compound & space group & method & density of states at the Fermi level [per eV per atom] \\
\hline
Zr5InBi3 & P63/mcm & r²SCAN & 0.41 \\
Pt$_{4}$Fe$_{3}$Ti$_{2}$ & C2/m & r²SCAN & 0.60 \\
Cu$_{4}$Pt$_{4}$Mn & I4/mmm & r²SCAN & 0.51 \\
NbGaS$_{2}$ & P-6m2 & r²SCAN & 0.11 \\
Ag2Ga13 & R-3m & r²SCAN & 0.31 \\
Rh$_{4}$ScGe$_{2}$ & Pnma & r²SCAN & 0.40 \\
InPt$_{6}$Pd$_{5}$ & Immm & r²SCAN & 1.34 \\
Ti2IrN & R-3m & r²SCAN & 0.71 \\
Sc$_{2}$GeTe & R-3m & r²SCAN & 0.13 \\
HfPd9Cu2 & P4/mmm & r²SCAN & 0.79 \\
Pt$_{5}$Ta$_{3}$ & P4/mmm & r²SCAN & 0.60 \\
PrAsSe & P4/nmm & r²SCAN & 0.14 \\
Sn$_{2}$AuPdSr & P4/nmm & r²SCAN & 0.45 \\